Calculated properties

When tetragonal Li4WO5 [I4] is calculated with DFT (r2SCAN), the volume of the unit cell (Z = 2) is 176.7 Å³.
We ran r2SCAN+D3(BJ) on triclinic PtTeSe4 [P-1] and found that its volume of the conventional unit cell (6 atoms) is 147.4 Å³.